Simulation summary

formula & space group & theory & result \\
\hline
monoclinic Co$_2$In$_5$Zr$_4$ & P2/m & r²SCAN & 4d-projected local density of states at the Fermi level per eV per zirconium atom 0.49; 3d-projected local density of states at the Fermi level per eV per cobalt atom 0.27; 5s-projected local density of states at the Fermi level per eV per indium atom 0.015; 5p-projected local density of states at the Fermi level per eV per indium atom 0.18 \\
hexagonal PSb$_3$Zr$_5$ & P6$_3$/mcm & r²SCAN & 4d-projected local density of states at the Fermi level per eV per zirconium atom 0.94; 5s-projected local density of states at the Fermi level per eV per antimony atom 0.025; 5p-projected local density of states at the Fermi level per eV per antimony atom 0.15; 3p-projected local density of states at the Fermi level per eV per phosphorus atom 0.24 \\
tetragonal CFe$_2$Ga$_2$Sc & P4/mmm & r²SCAN & 3d-projected local density of states at the Fermi level per eV per scandium atom 0.91; 3d-projected local density of states at the Fermi level per eV per iron atom 0.88; 4s-projected local density of states at the Fermi level per eV per gallium atom 0.021; 4p-projected local density of states at the Fermi level per eV per gallium atom 0.19; 2p-projected local density of states at the Fermi level per eV per carbon atom 0.12 \\
BaPt2Zn3 & P6/mmm & r²SCAN & 5d-projected local density of states at the Fermi level per eV per barium atom 0.56; 5d-projected local density of states at the Fermi level per eV per platinum atom 0.15; 3d-projected local density of states at the Fermi level per eV per zinc atom 0.009 \\
orthorhombic Ca$_2$GePtSi$_2$ & Fmmm & r²SCAN & 3d-projected local density of states at the Fermi level per eV per calcium atom 0.25; 5d-projected local density of states at the Fermi level per eV per platinum atom 0.21; 4s-projected local density of states at the Fermi level per eV per germanium atom 0.007; 4p-projected local density of states at the Fermi level per eV per germanium atom 0.38; 3p-projected local density of states at the Fermi level per eV per silicon atom 0.32 \\
tetragonal Ba$_5$BiP$_2$ & I4/mcm & r2SCAN+rVV10 & 5d-projected local density of states at the Fermi level per eV per barium atom 0.081; 6s-projected local density of states at the Fermi level per eV per bismuth atom 0.001; 6p-projected local density of states at the Fermi level per eV per bismuth atom 0.022; 3p-projected local density of states at the Fermi level per eV per phosphorus atom 0.050 \\
tetragonal AlLaNPt & P4/nmm & r²SCAN & 5d-projected local density of states at the Fermi level per eV per lanthanum atom 0.40; 4f-projected local density of states at the Fermi level per eV per lanthanum atom 0.077; 5d-projected local density of states at the Fermi level per eV per platinum atom 0.19; 3p-projected local density of states at the Fermi level per eV per aluminum atom 0.29; 2p-projected local density of states at the Fermi level per eV per nitrogen atom 0.14 \\
monoclinic Mo$_2$Ta$_2$W$_3$ & C2/m & r²SCAN & 5d-projected local density of states at the Fermi level per eV per tantalum atom 0.41; 5d-projected local density of states at the Fermi level per eV per tungsten atom 0.31; 4d-projected local density of states at the Fermi level per eV per molybdenum atom 0.32 \\
tetragonal LiNb$_8$O$_{10}$ & I4$_1$/amd & r²SCAN & 4d-projected local density of states at the Fermi level per eV per niobium atom 0.78; 2p-projected local density of states at the Fermi level per eV per oxygen atom 0.11 \\
ZrTi2Ni4As4 & Pm & r²SCAN & 4d-projected local density of states at the Fermi level per eV per zirconium atom 0.23; 3d-projected local density of states at the Fermi level per eV per titanium atom 0.45; 3d-projected local density of states at the Fermi level per eV per nickel atom 0.18; 4s-projected local density of states at the Fermi level per eV per arsenic atom 0.004; 4p-projected local density of states at the Fermi level per eV per arsenic atom 0.065 \\
monoclinic Ba$_3$Rh$_2$Zn$_4$ & C2/m & r²SCAN & 5d-projected local density of states at the Fermi level per eV per barium atom 0.75; 4d-projected local density of states at the Fermi level per eV per rhodium atom 0.41; 3d-projected local density of states at the Fermi level per eV per zinc atom 0.008 \\
ZrTi4Cu & P4/mmm & r²SCAN & 4d-projected local density of states at the Fermi level per eV per zirconium atom 1.21; 3d-projected local density of states at the Fermi level per eV per titanium atom 0.72; 3d-projected local density of states at the Fermi level per eV per copper atom 0.077 \\
rhombohedral Au$_4$Ga$_2$Zn & R$\bar{3}$m & r²SCAN & 5d-projected local density of states at the Fermi level per eV per gold atom 0.087; 3d-projected local density of states at the Fermi level per eV per zinc atom 0.007; 4s-projected local density of states at the Fermi level per eV per gallium atom 0.13; 4p-projected local density of states at the Fermi level per eV per gallium atom 0.35 \\
hexagonal IrLa$_3$Pd$_2$Sn$_3$ & P$\bar{6}$2m & r²SCAN & 5d-projected local density of states at the Fermi level per eV per lanthanum atom 0.41; 4f-projected local density of states at the Fermi level per eV per lanthanum atom 0.053; 5d-projected local density of states at the Fermi level per eV per iridium atom 0.25; 4d-projected local density of states at the Fermi level per eV per palladium atom 0.10; 5s-projected local density of states at the Fermi level per eV per tin atom 0.011; 5p-projected local density of states at the Fermi level per eV per tin atom 0.30 \\
monoclinic Al$_3$Ca$_2$Ir$_2$Zn & Cm & r²SCAN & 3d-projected local density of states at the Fermi level per eV per calcium atom 0.31; 5d-projected local density of states at the Fermi level per eV per iridium atom 0.38; 3d-projected local density of states at the Fermi level per eV per zinc atom 0.016; 3p-projected local density of states at the Fermi level per eV per aluminum atom 0.56 \\
cubic Ga$_4$La$_3$Rh$_4$ & I$\bar{4}$3m & r²SCAN & 5d-projected local density of states at the Fermi level per eV per lanthanum atom 0.79; 4f-projected local density of states at the Fermi level per eV per lanthanum atom 0.11; 4d-projected local density of states at the Fermi level per eV per rhodium atom 0.44; 4s-projected local density of states at the Fermi level per eV per gallium atom 0.055; 4p-projected local density of states at the Fermi level per eV per gallium atom 0.50 \\
monoclinic BNiTa & P2$_1$/m & r²SCAN & 5d-projected local density of states at the Fermi level per eV per tantalum atom 0.43; 3d-projected local density of states at the Fermi level per eV per nickel atom 0.32; 2p-projected local density of states at the Fermi level per eV per boron atom 0.13 \\
Au3In2Bi2 & C2/m & r2SCAN+rVV10 & 5d-projected local density of states at the Fermi level per eV per gold atom 0.080; 5s-projected local density of states at the Fermi level per eV per indium atom 0.12; 5p-projected local density of states at the Fermi level per eV per indium atom 0.36; 6s-projected local density of states at the Fermi level per eV per bismuth atom 0.032; 6p-projected local density of states at the Fermi level per eV per bismuth atom 0.49 \\
monoclinic Au$_2$Cu$_4$Y$_3$ & C2/m & r²SCAN & 4d-projected local density of states at the Fermi level per eV per yttrium atom 0.88; 3d-projected local density of states at the Fermi level per eV per copper atom 0.073; 5d-projected local density of states at the Fermi level per eV per gold atom 0.061 \\
Y4Bi2N & I4/mmm & r2SCAN+rVV10 & 4d-projected local density of states at the Fermi level per eV per yttrium atom 1.09; 6s-projected local density of states at the Fermi level per eV per bismuth atom 0.012; 6p-projected local density of states at the Fermi level per eV per bismuth atom 0.11; 2p-projected local density of states at the Fermi level per eV per nitrogen atom 0.087 \\
rhombohedral Al$_2$Ni$_3$Zn$_2$ & R$\bar{3}$m & r²SCAN & 3d-projected local density of states at the Fermi level per eV per nickel atom 0.30; 3d-projected local density of states at the Fermi level per eV per zinc atom 0.011; 3p-projected local density of states at the Fermi level per eV per aluminum atom 0.27 \\
orthorhombic B$_2$BaIr$_2$ & Fddd & r²SCAN & 5d-projected local density of states at the Fermi level per eV per barium atom 0.21; 5d-projected local density of states at the Fermi level per eV per iridium atom 0.20; 2p-projected local density of states at the Fermi level per eV per boron atom 0.18 \\
tetragonal CaLa$_2$Zn & P4/mmm & r²SCAN & 3d-projected local density of states at the Fermi level per eV per calcium atom 0.67; 5d-projected local density of states at the Fermi level per eV per lanthanum atom 1.22; 4f-projected local density of states at the Fermi level per eV per lanthanum atom 0.13; 3d-projected local density of states at the Fermi level per eV per zinc atom 0.018 \\
orthorhombic HfLaRh$_2$ & Cmcm & r²SCAN & 5d-projected local density of states at the Fermi level per eV per lanthanum atom 0.57; 4f-projected local density of states at the Fermi level per eV per lanthanum atom 0.069; 5d-projected local density of states at the Fermi level per eV per hafnium atom 0.54; 4d-projected local density of states at the Fermi level per eV per rhodium atom 0.31 \\
tetragonal AgMoZn$_2$ & P4/mmm & r²SCAN & 4d-projected local density of states at the Fermi level per eV per molybdenum atom 0.67; 4d-projected local density of states at the Fermi level per eV per silver atom 0.025; 3d-projected local density of states at the Fermi level per eV per zinc atom 0.010 \\
YMg4Rh5 & P4/mmm & r²SCAN & 4d-projected local density of states at the Fermi level per eV per yttrium atom 0.32; 4d-projected local density of states at the Fermi level per eV per rhodium atom 0.52 \\
trigonal BiK$_3$O$_9$Os$_2$ & P$\bar{3}$m1 & r²SCAN & 6s-projected local density of states at the Fermi level per eV per bismuth atom 0.002; 6p-projected local density of states at the Fermi level per eV per bismuth atom 0.072; 5d-projected local density of states at the Fermi level per eV per osmium atom 1.20; 2p-projected local density of states at the Fermi level per eV per oxygen atom 0.27 \\
tetragonal CaLaPtSr$_2$ & P4/mmm & r²SCAN & 4d-projected local density of states at the Fermi level per eV per strontium atom 0.45; 3d-projected local density of states at the Fermi level per eV per calcium atom 0.53; 5d-projected local density of states at the Fermi level per eV per lanthanum atom 1.27; 4f-projected local density of states at the Fermi level per eV per lanthanum atom 0.086; 5d-projected local density of states at the Fermi level per eV per platinum atom 0.066 \\
orthorhombic NiPu & Cmcm & r²SCAN & 6d-projected local density of states at the Fermi level per eV per plutonium atom 0.49; 5f-projected local density of states at the Fermi level per eV per plutonium atom 2.12; 3d-projected local density of states at the Fermi level per eV per nickel atom 0.31 \\
Ca8Pt2Ga & C2/m & r²SCAN & 3d-projected local density of states at the Fermi level per eV per calcium atom 0.44; 5d-projected local density of states at the Fermi level per eV per platinum atom 0.066; 4s-projected local density of states at the Fermi level per eV per gallium atom 0.018; 4p-projected local density of states at the Fermi level per eV per gallium atom 1.21 \\
hexagonal NiPdSi & P$\bar{6}$2m & r²SCAN & 3d-projected local density of states at the Fermi level per eV per nickel atom 0.22; 4d-projected local density of states at the Fermi level per eV per palladium atom 0.12; 3p-projected local density of states at the Fermi level per eV per silicon atom 0.24 \\
tetragonal Co$_2$Hf$_5$PdZr$_2$ & P4/mbm & r²SCAN & 5d-projected local density of states at the Fermi level per eV per hafnium atom 0.82; 4d-projected local density of states at the Fermi level per eV per zirconium atom 1.43; 3d-projected local density of states at the Fermi level per eV per cobalt atom 0.37; 4d-projected local density of states at the Fermi level per eV per palladium atom 0.33 \\